Task: estimate the r²SCAN result for rhombohedral intermetallic Mn3Ni3Al2 (space group R3m) (remark: the magnetic order is undecided).
Answer: magnetic moment 5.57 μB/formula unit

Task: estimate the r2SCAN+rVV10 result for Hf3Se5 (space group P31m).
Answer: net magnetic moment per formula unit 1.13 μB

Q: What does HSE06 give for orthorhombic manganese cobalt boride (MnCoB2) (space group Pmc2_1)?
A: The magnetic moment per formula unit is 3.86 μB.

Task: estimate the r²SCAN result for antiperovskite Sr3SnO (space group Pm-3m).
Answer: net moment per formula unit 0.00 μB

Q: What does r²SCAN give for Mg2Ga2Se5 (space group P-3m1)?
A: The total spin moment is 0.00 μB per formula unit.

Task: estimate the r²SCAN result for hexagonal yttrium zirconium tin silicide (Y3Zr2Sn3Si) (space group P6_3/mcm).
Answer: magnetic moment 0.00 μB per formula unit

Task: estimate the PBEsol result for rhombohedral titanium bismuth aluminum oxide (TiBiAl2O6) (space group R32) (remark: another spin order may be lower).
Answer: net moment 1.0 μB/formula unit

Q: What does r²SCAN give for rhombohedral Sc7CCl12 (space group R3)?
A: The magnetic moment is 1.0 μB/formula unit.